Simulation summary

At the DFT (r2SCAN) level, chalcopyrite BeSiP2 shows a number of electrons in occupied 3p states per Si atom of 2.4, a number of electrons in occupied 3p states per P atom of 3.7 and a P 3p-band center vs. VBM (occupied states) of -3.24 eV.

According to DFT (r2SCAN), YBiPuO2 (I4mm) has a number of electrons in occupied 4d states per Y atom of 1.4, an Y 4d-band center vs. EF (occupied states) of -4.48 eV, a number of electrons in occupied 6s states per Bi atom of 1.7, a Bi 6s-band center vs. EF (occupied states) of -10.68 eV, a number of electrons in occupied 6p states per Bi atom of 3.6 and a Bi 6p-band center vs. EF (occupied states) of -2.05 eV.

At the r2SCAN+rVV10 level, CsTl3Te2 (Immm) shows a number of electrons in occupied 5p states per Cs atom of 5.9, a Cs 5p-band center vs. VBM (occupied states) of -9.24 eV, a number of electrons in occupied 6s states per Tl atom of 1.8, a Tl 6s-band center vs. VBM (occupied states) of -5.43 eV, a number of electrons in occupied 6p states per Tl atom of 1.2 and a number of electrons in occupied 5s states per Te atom of 1.8.

According to DFT (r2SCAN), Sc3Pd2In3 (P-62m) has a number of electrons in occupied 3d states per Sc atom of 1.8, a Sc 3d-band center vs. EF (occupied states) of -2.06 eV, a number of electrons in occupied 4d states per Pd atom of 9.3, a Pd 4d-band center vs. EF (occupied states) of -3.70 eV, a number of electrons in occupied 5s states per In atom of 1.2 and an In 5s-band center vs. EF (occupied states) of -5.82 eV.

According to DFT (r2SCAN), La4CoZn2 (P2_1/m) has a number of electrons in occupied 5d states per La atom of 2.5, a La 5d-band center vs. EF (occupied states) of -1.45 eV, a number of electrons in occupied 4f states per La atom of 0.2, a La 4f-band center vs. EF (occupied states) of -1.22 eV, a number of electrons in occupied 3d states per Co atom of 7.9 and a Co 3d-band center vs. EF (occupied states) of -1.79 eV.

At the DFT (r2SCAN) level, Zr8NbBi2 (C2/m) shows a number of electrons in occupied 4d states per Zr atom of 3.1, a Zr 4d-band center vs. EF (occupied states) of -1.33 eV, a number of electrons in occupied 4d states per Nb atom of 4.3, a Nb 4d-band center vs. EF (occupied states) of -1.21 eV, a number of electrons in occupied 6s states per Bi atom of 1.6 and a Bi 6s-band center vs. EF (occupied states) of -11.72 eV.